Computed values

With HSE, we obtain for Sr2BeP2 (space group Cmc2_1) a unit cell volume of 492.8 Å³ and a number of formula units Z of 4. With GGA-PBEsol, we obtain for FePtCu2 (space group P4mm) a unit cell volume (4 atoms) of 49.56 Å³. With r2SCAN+rVV10, we obtain for ZnSnSb2 (space group I-42d) a unit cell volume of 496.8 Å³, a number of atoms in the cell of 16 and a volume per atom of 31.05 Å³. Calculations on BaH4O2Br2 (space group C2/c) with r²SCAN yield a unit cell volume of 577.4 Å³ and a number of formula units Z of 4. Calculations on KLa2TaO6 (space group P4mm) with GGA-PBE yield a unit cell volume (Z = 1) of 156.2 Å³ and a volume per atom of 15.62 Å³. Calculations on Ca2Rh3As (space group R-3m) with BLYP yield a unit cell volume (hexagonal axes) of 342.2 Å³ and a number of atoms in the cell of 18. With HSE, we obtain for Ba2HfGeO6 (space group Fm-3m) a unit cell volume of 521.2 Å³, a number of formula units Z of 4 and a volume per atom of 13.03 Å³. Calculations on wurtzite magnesium telluride (space group P6_3mc) with GGA-PBEsol yield a unit cell volume (Z = 2) of 133.5 Å³ and a volume per atom of 33.38 Å³.